First-principles data

Br<sub>6</sub>Cs<sub>2</sub>GeSn (space group R3m)
functional: r2SCAN+rVV10
lowest optical vibration: -9 cm⁻¹
highest vibration at Γ, with the longitudinal shift: 186 cm⁻¹

LuMg<sub>2</sub>Rh (space group Cmcm)
functional: r2SCAN
volume: 20.6 Å³ per atom

U2Ru2Sn (space group P4/mbm)
functional: r2SCAN
formation energy: -0.37 eV per atom

Li<sub>4</sub>O<sub>5</sub>Sb (space group P-1)
functional: a learned potential, on a structure that the potential relaxed and DFT didn't
volume by a learned potential, on a structure that it relaxed and DFT didn't: 9.54 Å³ per atom
formation energy by a learned potential, on a structure that it relaxed and DFT didn't: -1.972 eV per atom
energy above rivals by a learned potential, on a structure that it relaxed and DFT didn't: 58 meV per atom

fcc La (space group Fm-3m)
functional: vdW-DF2
density of states within about 0.2 eV of the Fermi level: 2.033 states/eV per atom
mean Fermi velocity: 3.455 10⁵ m/s

AlInN<sub>4</sub>Sc<sub>2</sub> (space group Cmmm)
functional: LAK
remark: doubtful
mean electron effective mass: 0.37 electron masses

NeHg2SbF6 (space group P-1)
functional: r2SCAN+rVV10
net magnetic moment: 0.00 μB per atom

CaGaAlO4 (space group P1)
functional: HSE06
volume: 13.4 Å³ per atom